Calculated properties

r²SCAN predicts that the (100) facet of V3S4 [C2/m] (terminated by a half layer of V, with S beneath) has a local magnetic moment of the topmost V atoms of 2.03 μ_B.

r²SCAN gives La(SeO3)2 [C2/c] a nearest-neighbour bond length d(Se–O) of 1.67 Å and a nearest-neighbour bond length d(La–O) of 2.52 Å.

HSE03 predicts that LiSeAsTe [Cm] has a theoretical minimum vertical band gap of 0.417 eV.

r2SCAN+rVV10 shifted to the HSE06 gap gives RbGaTe2 [I4/mcm] a static refractive index n(0) of 2.55, a high-frequency dielectric constant of 6.52, a real part of the complex refractive index at 589 nm of 2.84, a double refraction at long wavelengths of 0.279, a birefringence at a wavelength of 589 nm of 0.340 and a direct absorption onset at α = 1 μm⁻¹ of 2.53 eV.

r2SCAN+rVV10 gives Li2TlScCl6 [R-3] an average volume of lithium atoms by Bader partitioning of 3.6 Å³, an average volume of thallium atoms by Bader partitioning of 33.1 Å³, an average volume of scandium atoms by Bader partitioning of 9.5 Å³ and an average volume of chlorine atoms by Bader partitioning of 31.1 Å³.

r²SCAN predicts that TmNi4P2 [P42/mnm] has a 5d-projected electron count per Tm site in the occupied bands of 2.5, a 3d-projected electron count per Ni site in the occupied bands of 8.8, a centre of gravity of the occupied Ni 3d states with respect to the Fermi energy of -2.23 eV, a 3p-projected electron count per P site in the occupied bands of 3.8 and a centre of gravity of the occupied P 3p states with respect to the Fermi energy of -5.16 eV.

r2SCAN+rVV10 gives NaAgHfCl6 [P-31c] a shear modulus G of 9.5 GPa, an E of 25.2 GPa, a lateral contraction ratio ν of 0.33, a ρ of 3.85 g/cm³, a bulk modulus under hydrostatic loading of 24.3 GPa and a universal anisotropy index (5G_V/G_R + K_V/K_R − 6) of 0.58.

r²SCAN predicts that LaRhIrGa2 [P4/nmm] has a 5d-projected electron count per Ir site in the occupied bands of 8.1, a centre of gravity of the occupied Ir 5d states with respect to the Fermi energy of -2.57 eV, a 4s-projected electron count per Ga site in the occupied bands of 1.1, a centre of gravity of the occupied Ga 4s states with respect to the Fermi energy of -6.91 eV, a 4p-projected electron count per Ga site in the occupied bands of 2.0 and a centre of gravity of the occupied Ga 4p states with respect to the Fermi energy of -3.17 eV.